Simulation summary

Compound & Space group & Method & Remark & Result \\
\hline
Al1 Mg1 N3 Si1 & Cc & DFT (PBEsol) & - & unit-cell volume (Z = 4) 254.2 Å³ \\
Be1 C1 Cl1 Sc1 & P63mc & DFT (r2SCAN) & - & unit cell volume (Z = 2) 107.6 Å³ \\
Co3 Ir1 Ta2 & R-3m & r²SCAN+rVV10 & doubtful: the cells may be in different spin or electronic states, so their differences needn't come from the stated change & volume of the unit cell (hexagonal axes) 243.8 Å³; number of formula units Z 3 \\
Cl2 H3 K5 & C2/m & r²SCAN+rVV10 & - & volume of the conventional unit cell (Z = 2) 511.0 Å³ \\
Co1 La1 Pb2 & Cmcm & DFT (r2SCAN) & - & cell volume 404.5 Å³; number of formula units Z 4 \\
Ge1 Hf1 Si3 Zr1 & Cm & PET-OMat-S (machine-learned potential) & - & unit cell volume 408.8 Å³; number of formula units Z 4; volume per atom 17.03 Å³ \\
Ba2AgAs & R-3m & TPSSh & - & volume of the unit cell (hexagonal axes) 486.8 Å³; number of formula units Z 3 \\
Al1 Ga1 Te3 & Cm & DFT (PBEsol) & - & volume of the conventional unit cell (20 atoms) 564.3 Å³; volume per atom 28.21 Å³ \\
Ca1 H1 I1 O1 & C2/m & r²SCAN+rVV10 & - & unit cell volume (16 atoms) 329.3 Å³ \\
Sc4InBiN2 & Amm2 & PET-OMAD-S (machine-learned potential) & - & volume of the unit cell 271.2 Å³; number of formula units Z 2 \\
Mg3 N4 W1 & C2/m & PET-OMat-S+D3(BJ) (machine-learned potential) & - & volume of the unit cell (32 atoms) 383.3 Å³ \\
As1 Bi1 P1 Sb1 Ti4 & P2/m & hybrid DFT (HSE06) & - & volume of the conventional unit cell 150.7 Å³; number of formula units Z 1 \\
Al2 Mo2 Ti1 & P4/mbm & PET-OMat-S (machine-learned potential) & - & cell volume (Z = 2) 156.7 Å³ \\
Ru3 Sb2 & P-3m1 & MACE-MPA-0 (machine-learned potential) & - & volume of the unit cell (5 atoms) 89.50 Å³; volume per atom 17.90 Å³ \\
Ta1 W3 & P4/mmm & PET-MAD-S 1.6 (machine-learned potential) & - & unit cell volume (Z = 1) 65.53 Å³ \\
BaTaNO2 & P4mm & r²SCAN+D3(BJ)-ATM & - & cell volume (Z = 1) 70.61 Å³ \\
Ti5Ge3 & P63/mcm & RPBE & - & cell volume 266.1 Å³; number of atoms in the cell 16 \\
Ca5 Ga2 Sr1 Zn4 & P3m1 & MACE-MPA-0 (machine-learned potential) & - & unit-cell volume (12 atoms) 310.1 Å³; volume per atom 25.84 Å³ \\
Co3 Pt2 & P-3m1 & PET-OMat-S (machine-learned potential) & - & unit cell volume 131.2 Å³; number of formula units Z 2 \\
Ba1 Ca2 La1 Ni1 & P4/mmm & DFT (r2SCAN) & - & unit cell volume (5 atoms) 186.4 Å³; volume per atom 37.27 Å³ \\
Mo3 S6 Te2 Zr1 & P3m1 & rVV10 & - & conventional cell volume (12 atoms) 255.9 Å³; volume per atom 21.33 Å³ \\
I2 Se1 Sr2 & P-3m1 & r²SCAN+D3(BJ) & - & cell volume V 194.3 Å³; number of atoms in the cell 5 \\
Mn4 Ti1 Zr1 & P-3m1 & DFT (PBEsol) & - & volume of the conventional unit cell (12 atoms) 155.5 Å³; volume per atom 12.96 Å³ \\
C1 Hg1 Ti2 & P63/mmc & DFT (r2SCAN) & - & unit-cell volume (Z = 2) 117.8 Å³; volume per atom 14.72 Å³ \\